GGA-PBEsol predicts that Cs₂HfF₆ [#164] has an εs of 8.9. HSE06 + SOC predicts that LaOSe [#64] has a conductivity-to-relaxation-time ratio (undoped, a direction, 900 K) of 6.7e-05 ×10¹⁸ per Ω m s, an intrinsic b-axis conductivity normalised by the relaxation time τ at 900 K of 0.0085 ×10¹⁸ per Ω m s and an undoped electrical conductivity over relaxation time along the c axis at 900 K of 0.0086 ×10¹⁸ per Ω m s. rev-vdW-DF2 predicts that CuAs [#164] has a density of states within about 0.2 eV of the Fermi energy of 0.379 states/eV per atom and an average band velocity magnitude at EF of 7.486 10⁵ m/s. r2SCAN meta-GGA gives C36 Laves phase MgZn₂ an E_form of -0.16 eV/atom. Experiment gives MgZn2 (MgZn2 type (C14), P63/mmc) a formation enthalpy of -32.7 kJ/mol (298 K). r2SCAN meta-GGA predicts that Sr₃Pd₃Zn₈ [#71] has a stiffness matrix element C11 of 104 GPa, a stiffness matrix element C12 of 32.9 GPa, a stiffness matrix element C13 of 57.4 GPa, a stiffness matrix element C23 of 32.2 GPa and a stiffness matrix element C33 of 106 GPa. r2SCAN meta-GGA predicts that Pt₆Sn₂B [#12] has a 450 nm reflectance of 54 %, a 550 nm reflectance of 55 %, a 633 nm reflectance of 55 % and a 650 nm reflectance of 55 %. r2SCAN meta-GGA predicts that ZrFeCoSi₂ [#119] has a Vzz at the Zr nucleus of -4.09 ×10²¹ V/m², a ηQ(Zr) of 0.00, a magnitude of the Zr quadrupole coupling constant of 17.4 MHz, a highest ν_NQR(Zr) of 5.22 MHz, a Vzz at the Fe nucleus of 0.73 ×10²¹ V/m² and a ηQ(Fe) of 0.00. r2SCAN+U gives KCoO₂ [#129] (at 600 kelvin) a median mean free path of heat carriers of 8.6 nm, a median phonon group velocity (heat-carrying modes) of 2.9 km/s and a median lifetime of heat-carrying phonons of 2.7 ps. r2SCAN+rVV10 predicts that MnTiSe3 [P21/m] has an effective mass of electrons of 1.30 m₀. GGA-PBEsol predicts that CdIn2SiN4 [I-42m] (at 5 GPa) (remark: without LO-TO splitting) has a highest-frequency Γ mode without LO–TO splitting of 799 cm-1. r2SCAN shifted to the HSE06 gap predicts that Sr₂CaO₃ [#70] has a static refractive index n(0) of 1.83, an ε∞ of 3.34, a n at 589 nm of 1.86, a birefringence in the long-wavelength limit of 0.001, a double refraction for 589 nm light of 0.001 and an Abbe number of 38. HSE06 hybrid DFT predicts that ZrNbSi₂Sb₂ [#99] has a calculated bandgap energy of 0.00 eV. r2SCAN+U gives Co₂Fe₃Sn(PO₄)₆ [#1] an absolute value of the spin moment μS at the Fe site (SOC included) of 3.98 Bohr magnetons and a net μ_spin (SOC) of 2.00 μB per formula unit. r2SCAN+rVV10 gives ZrF₄ [#63] (NSP calculation) an E_form of -3.97 eV/atom. When ZrF4 (monoclinic, C2/c) is measured, the formation enthalpy is -1911.3 kJ/mol (298 K). r2SCAN+rVV10 predicts that AuGa2Te4 [P-42m] has an ωp of 2.69 eV, a root mean square (RMS) electron velocity on the Fermi surface of 4.27 ×10⁵ m/s, a λ × ρ0 of 30.6 ×10⁻¹⁶ Ω m², a minimum plasma energy ħω_p of 1.55 eV, a Drude plasma energy (maximum over directions) of 3.11 eV and a ρλ along the most favorable axis of 24.2 ×10⁻¹⁶ Ω m². r2SCAN meta-GGA gives epsilon-Ti₂N [#136] a shear modulus μ of 123 GPa, a Young's modulus of 310 GPa, a ν of 0.26, a crystal density of 4.95 g/cm³, a B of 216 GPa and a universal anisotropy index A^U of 1.2. In the lab, it shows a density of 4.913 g/cm³ (X-ray density).